Simulation summary

Within DFT (r2SCAN), ZrTaB<sub>4</sub> (No. 191) is found to have a plasma frequency of 7.38 eV, a rms Fermi velocity of 9.77 ×10⁵ m/s, a resistivity times mean free path of 8.98 ×10⁻¹⁶ Ω m², a lowest plasma frequency of 7.02 eV, a highest plasma frequency of 7.55 eV and a resistivity times mean free path along best axis of 8.56 ×10⁻¹⁶ Ω m².
Within DFT (r2SCAN), Zr<sub>3</sub>TaN<sub>4</sub> (No. 166) is found to have a plasma frequency of 7.91 eV, a rms Fermi velocity of 9.14 ×10⁵ m/s, a resistivity times mean free path of 7.48 ×10⁻¹⁶ Ω m², a lowest plasma frequency of 7.84 eV, a highest plasma frequency of 7.95 eV and a resistivity times mean free path along best axis of 7.24 ×10⁻¹⁶ Ω m².
La<sub>2</sub>MgPt<sub>3</sub>Ga<sub>4</sub> (No. 115) was studied in DFT (r2SCAN), where its plasma frequency equals 4.22 eV, its rms Fermi velocity equals 4.97 ×10⁵ m/s, its resistivity times mean free path equals 14.7 ×10⁻¹⁶ Ω m², its lowest plasma frequency equals 2.43 eV, its highest plasma frequency equals 4.88 eV and its resistivity times mean free path along best axis equals 11.2 ×10⁻¹⁶ Ω m².
La<sub>2</sub>PdSn<sub>4</sub> (No. 38) was studied in DFT (r2SCAN), where its plasma frequency equals 3.60 eV, its rms Fermi velocity equals 5.96 ×10⁵ m/s, its resistivity times mean free path equals 24.0 ×10⁻¹⁶ Ω m², its lowest plasma frequency equals 2.45 eV, its highest plasma frequency equals 4.15 eV and its resistivity times mean free path along best axis equals 19.4 ×10⁻¹⁶ Ω m².
Within DFT (r2SCAN), Y<sub>3</sub>Mg<sub>3</sub>PdGe<sub>2</sub> (No. 189) is found to have a plasma frequency of 2.36 eV, a rms Fermi velocity of 4.13 ×10⁵ m/s, a resistivity times mean free path of 41.2 ×10⁻¹⁶ Ω m², a lowest plasma frequency of 1.63 eV, a highest plasma frequency of 3.37 eV and a resistivity times mean free path along best axis of 23.1 ×10⁻¹⁶ Ω m².
La2NiRh3 (R-3m) was studied in DFT (r2SCAN), where its plasma frequency equals 3.29 eV, its rms Fermi velocity equals 3.85 ×10⁵ m/s, its resistivity times mean free path equals 18.3 ×10⁻¹⁶ Ω m², its lowest plasma frequency equals 3.13 eV, its highest plasma frequency equals 3.37 eV and its resistivity times mean free path along best axis equals 17.6 ×10⁻¹⁶ Ω m².
Rh<sub>2</sub>ZnSn<sub>4</sub> (No. 166) was studied in DFT (r2SCAN), where its plasma frequency equals 5.36 eV, its rms Fermi velocity equals 7.86 ×10⁵ m/s, its resistivity times mean free path equals 13.8 ×10⁻¹⁶ Ω m², its lowest plasma frequency equals 3.43 eV, its highest plasma frequency equals 6.10 eV and its resistivity times mean free path along best axis equals 10.8 ×10⁻¹⁶ Ω m².
Within DFT (r2SCAN), ordered BaPd<sub>2</sub>Sb<sub>1.5</sub>P<sub>0.5</sub> (No. 115) is found to have a plasma frequency of 3.94 eV, a rms Fermi velocity of 4.98 ×10⁵ m/s, a resistivity times mean free path of 18.1 ×10⁻¹⁶ Ω m², a lowest plasma frequency of 1.58 eV, a highest plasma frequency of 4.69 eV and a resistivity times mean free path along best axis of 12.9 ×10⁻¹⁶ Ω m².
Pd9In2Te (P4/mmm) was studied in DFT (r2SCAN), where its plasma frequency equals 2.81 eV, its rms Fermi velocity equals 3.25 ×10⁵ m/s, its resistivity times mean free path equals 24.7 ×10⁻¹⁶ Ω m², its lowest plasma frequency equals 2.37 eV, its highest plasma frequency equals 3.00 eV and its resistivity times mean free path along best axis equals 21.4 ×10⁻¹⁶ Ω m².
Within DFT (r2SCAN), Ti<sub>2</sub>As (No. 62) is found to have a plasma frequency of 2.76 eV, a rms Fermi velocity of 2.40 ×10⁵ m/s, a resistivity times mean free path of 16.6 ×10⁻¹⁶ Ω m², a lowest plasma frequency of 2.36 eV, a highest plasma frequency of 3.15 eV and a resistivity times mean free path along best axis of 12.6 ×10⁻¹⁶ Ω m².
Within DFT (r2SCAN), LaPtAuAl<sub>5</sub> (No. 44) is found to have a plasma frequency of 4.58 eV, a rms Fermi velocity of 7.29 ×10⁵ m/s, a resistivity times mean free path of 17.8 ×10⁻¹⁶ Ω m², a lowest plasma frequency of 4.16 eV, a highest plasma frequency of 4.83 eV and a resistivity times mean free path along best axis of 16.1 ×10⁻¹⁶ Ω m².
Within DFT (r2SCAN), MgSc2TaN4 (P2/m) is found to have a plasma frequency of 4.77 eV, a rms Fermi velocity of 7.87 ×10⁵ m/s, a resistivity times mean free path of 17.5 ×10⁻¹⁶ Ω m², a lowest plasma frequency of 4.28 eV, a highest plasma frequency of 5.45 eV and a resistivity times mean free path along best axis of 13.9 ×10⁻¹⁶ Ω m².
Within DFT (r2SCAN), La<sub>6</sub>CoZnIn<sub>2</sub> (No. 148) is found to have a plasma frequency of 1.97 eV, a rms Fermi velocity of 2.85 ×10⁵ m/s, a resistivity times mean free path of 39.1 ×10⁻¹⁶ Ω m², a lowest plasma frequency of 1.91 eV, a highest plasma frequency of 2.07 eV and a resistivity times mean free path along best axis of 34.7 ×10⁻¹⁶ Ω m².
YCo<sub>5</sub>P<sub>2</sub> (No. 71) was studied in DFT (r2SCAN), where its plasma frequency equals 2.47 eV, its rms Fermi velocity equals 2.36 ×10⁵ m/s, its resistivity times mean free path equals 20.6 ×10⁻¹⁶ Ω m², its lowest plasma frequency equals 2.36 eV, its highest plasma frequency equals 2.55 eV and its resistivity times mean free path along best axis equals 19.1 ×10⁻¹⁶ Ω m².
NaCl-type neodymium monoselenide was studied in r2SCAN+rVV10, where its plasma frequency equals 6.49 eV, its rms Fermi velocity equals 9.32 ×10⁵ m/s and its resistivity times mean free path equals 11.4 ×10⁻¹⁶ Ω m².
Within DFT (r2SCAN), HfMn<sub>2</sub>B<sub>2</sub> (No. 139) is found to have a plasma frequency of 2.35 eV, a rms Fermi velocity of 2.20 ×10⁵ m/s, a resistivity times mean free path of 21.2 ×10⁻¹⁶ Ω m², a lowest plasma frequency of 2.15 eV, a highest plasma frequency of 2.72 eV and a resistivity times mean free path along best axis of 16.1 ×10⁻¹⁶ Ω m².
Within DFT (r2SCAN), LaInSn6 (P4/mmm) is found to have a plasma frequency of 5.02 eV, a rms Fermi velocity of 7.98 ×10⁵ m/s, a resistivity times mean free path of 17.7 ×10⁻¹⁶ Ω m², a lowest plasma frequency of 4.81 eV, a highest plasma frequency of 5.43 eV and a resistivity times mean free path along best axis of 15.1 ×10⁻¹⁶ Ω m².
Within DFT (r2SCAN), La<sub>5</sub>Ir<sub>6</sub>In<sub>11</sub> (No. 65) is found to have a plasma frequency of 2.67 eV, a rms Fermi velocity of 3.99 ×10⁵ m/s, a resistivity times mean free path of 30.3 ×10⁻¹⁶ Ω m², a lowest plasma frequency of 1.30 eV, a highest plasma frequency of 4.05 eV and a resistivity times mean free path along best axis of 14.0 ×10⁻¹⁶ Ω m².
Cr4ZnGeN2 (P-6m2) was studied in DFT (r2SCAN), where its plasma frequency equals 2.18 eV, its rms Fermi velocity equals 1.97 ×10⁵ m/s, its resistivity times mean free path equals 22.2 ×10⁻¹⁶ Ω m², its lowest plasma frequency equals 0.69 eV, its highest plasma frequency equals 2.63 eV and its resistivity times mean free path along best axis equals 15.6 ×10⁻¹⁶ Ω m².
La2Ni4Ge3As (P4mm) was studied in DFT (r2SCAN), where its plasma frequency equals 4.21 eV, its rms Fermi velocity equals 4.32 ×10⁵ m/s, its resistivity times mean free path equals 13.2 ×10⁻¹⁶ Ω m², its lowest plasma frequency equals 3.77 eV, its highest plasma frequency equals 4.97 eV and its resistivity times mean free path along best axis equals 11.4 ×10⁻¹⁶ Ω m².
Ca<sub>3</sub>MgAl<sub>8</sub> (No. 160) was studied in DFT (r2SCAN), where its plasma frequency equals 5.88 eV, its rms Fermi velocity equals 8.10 ×10⁵ m/s, its resistivity times mean free path equals 11.8 ×10⁻¹⁶ Ω m², its lowest plasma frequency equals 5.63 eV, its highest plasma frequency equals 6.00 eV and its resistivity times mean free path along best axis equals 11.3 ×10⁻¹⁶ Ω m².
Within DFT (r2SCAN), CaAg<sub>4</sub>In<sub>8</sub> (No. 139) is found to have a plasma frequency of 5.21 eV, a rms Fermi velocity of 8.71 ×10⁵ m/s, a resistivity times mean free path of 17.1 ×10⁻¹⁶ Ω m², a lowest plasma frequency of 5.20 eV, a highest plasma frequency of 5.23 eV and a resistivity times mean free path along best axis of 16.5 ×10⁻¹⁶ Ω m².
Within DFT (r2SCAN), MgZrTi (No. 129) is found to have a plasma frequency of 3.15 eV, a rms Fermi velocity of 2.82 ×10⁵ m/s, a resistivity times mean free path of 15.4 ×10⁻¹⁶ Ω m², a lowest plasma frequency of 1.73 eV, a highest plasma frequency of 3.65 eV and a resistivity times mean free path along best axis of 11.5 ×10⁻¹⁶ Ω m².
Pd<sub>3</sub>Zn<sub>2</sub>Al (No. 65) was studied in DFT (r2SCAN), where its plasma frequency equals 7.00 eV, its rms Fermi velocity equals 8.64 ×10⁵ m/s, its resistivity times mean free path equals 9.08 ×10⁻¹⁶ Ω m², its lowest plasma frequency equals 6.60 eV, its highest plasma frequency equals 7.48 eV and its resistivity times mean free path along best axis equals 8.48 ×10⁻¹⁶ Ω m².